DFT results

r2SCAN predicts that Li3MgPd2H12 (P-4m2) has a cell volume (18 atoms) of 143.6 Å³. PBE gives HoMn6Ge6 (P6/mmm, No. 191) a cell volume of 188.9 Å³ and a number of atoms in the cell of 13.